Calculated properties

Compound, Space group, Method, Estimated depth of Ce³⁺'s 5d level below the conduction band [eV]
BaSrSiO4, Pnma, "r²SCAN+U, at the ground state's structure", 1.65